## orthorhombic Be2CdPo3 (space group Fdd2, no. 43), temperature: 300
Boltzmann equation in PET-MAD, on a structure that the potential relaxed and DFT didn't results
relative coherence contribution to the lattice thermal conductivity at room temperature (BTE, machine-learned potential): 3.31 %
MLIP-BTE ratio of four-phonon to total scattering for heat-conducting modes at room temperature: 10.0 %
phonon mean-free-path at a normalised accumulated thermal conductivity of 0.5 at room temperature (Peierls–Boltzmann equation, ML interatomic potential): 220.1 nm
MLIP lattice thermal conductivity in the a direction at room temperature from the phonon BTE: 4.90 W/m·K
b-axis lattice thermal conductivity at room temperature (machine-learned interatomic potential, phonon BTE): 3.99 W/m·K
κL,c(300 K) from MLIP + phonon BTE: 4.55 W/m·K